Computed values

Task: estimate the PBE result for CuGeO2 (space group P4/nmm).
Answer: unit-cell volume 117.0 Å³ and number of formula units Z 2

Task: estimate the r2SCAN result for I3InNa2 (space group No. 71).
Answer: unit cell volume (Z = 2) 445.4 Å³ and volume per atom 37.11 Å³

Task: estimate the PBE result for Co5Cu3 (space group P-6m2).
Answer: conventional cell volume (Z = 1) 90.14 Å³

Task: estimate the rVV10 result for C9H8BrNO (space group P-1).
Answer: unit cell volume 398.8 Å³ and number of atoms in the cell 40

Task: estimate the r2SCAN result for Ge3Np (space group No. 123).
Answer: conventional cell volume 76.84 Å³ and number of formula units Z 1

Q: What does r2SCAN give for Ca4CdSn2 (space group R-3m)?
A: The volume of the conventional unit cell (hexagonal axes, 21 atoms) is 660.6 Å³.

Q: What does PET-MAD-S 1.6 (machine-learned potential) give for ScTaB2 (space group Pmn21)?
A: The volume of the conventional unit cell (Z = 2) is 95.79 Å³.

Task: estimate the rev-vdW-DF2 result for HgS (space group No. 63).
Answer: conventional cell volume (8 atoms) 178.4 Å³

Q: What does r2SCAN give for Zn8Ti12N9 (space group P-1)?
A: The unit cell volume (58 atoms) is 681.5 Å³.

Task: estimate the HISS result for Cs2SnZn2Te4 (space group C2/m).
Answer: unit cell volume 651.5 Å³, number of formula units Z 2 and volume per atom 36.19 Å³

Task: estimate the CHGNet 0.3.0 (machine-learned potential) result for BaN8OSi6 (space group No. 44).
Answer: cell volume 389.6 Å³ and number of atoms in the cell 32

Q: What does r2SCAN give for GaNi2Y4Zn (space group No. 166)?
A: The volume of the conventional unit cell (hexagonal axes) is 502.8 Å³ and the number of formula units Z is 3.